According to HSEsol, TiV3O8 (space group Pm) (remark: another spin order may be lower) has a magnetic moment of 3.0 μB/formula unit.